We ran SevenNet-l3i5+D3(BJ) (machine-learned potential) on quartz-type germanium dioxide and found that its cell volume (Z = 3) is 123.9 Å³.

When Hf3Co2Ge3 in Cmcm is calculated with DFT-HSE06, the cell volume is 506.1 Å³, the number of formula units Z is 4 and the volume per atom is 15.82 Å³.

We ran DFT-r2SCAN on NiTiGe half-Heusler and found that its cell volume is 177.4 Å³ and its number of formula units Z is 4.

When SnSi7 in Amm2 is calculated with MACE-MPA-0 (machine-learned potential), the cell volume is 354.7 Å³, the number of formula units Z is 2 and the volume per atom is 22.17 Å³.

We ran DFT-r2SCAN on Nb$_{2}$TiZr$_{3}$N in Fd$\bar{3}$m and found that its cell volume is 1982 Å³ and its number of atoms in the cell is 112.

We ran DFT-r2SCAN on FrH (francium hydride) in Pm$\bar{3}$m and found that its cell volume is 61.12 Å³ and its number of formula units Z is 1.

When bcc silver is calculated with PET-OMAD-S (machine-learned potential), the cell volume (2 atoms) is 33.43 Å³.

We ran DFT-r2SCAN on BaPbF$_{6}$ (barium hexafluoroplumbate) in R$\bar{3}$m and found that its cell volume (hexagonal axes, 24 atoms) is 380.4 Å³.

We ran PET-OMat-S (machine-learned potential) on NiRuNb$_{2}$ in P4/mmm and found that its cell volume (Z = 1) is 60.91 Å³.

When BeCu$_{2}$SiS$_{4}$ in I$\bar{4}$2m is calculated with DFT-HSE06, the cell volume (Z = 2) is 268.8 Å³.

When AcLuCl$_{6}$ in Pmma is calculated with r²SCAN+rVV10, the cell volume is 403.0 Å³ and the number of formula units Z is 2.

When BiYTl$_{2}$S$_{4}$ in P2/m is calculated with r²SCAN+rVV10, the cell volume (Z = 1) is 210.3 Å³.

We ran DFT-HSE06 on layered perovskite TiLaNaO$_{4}$ and found that its cell volume (14 atoms) is 184.2 Å³.

We ran r²SCAN+U on Cs$_{2}$Pu$_{3}$O$_{14}$Se$_{2}$ in P$\bar{1}$ and found that its cell volume is 405.5 Å³ and its number of atoms in the cell is 21.

We ran DFT-PBEsol on Al$_{3}$NiCo$_{2}$ in C2/m and found that its cell volume is 141.6 Å³, its number of formula units Z is 2 and its volume per atom is 11.80 Å³.

When RuLu in Pm$\bar{3}$m is calculated with PET-OMAD-S (machine-learned potential), the cell volume (2 atoms) is 35.51 Å³.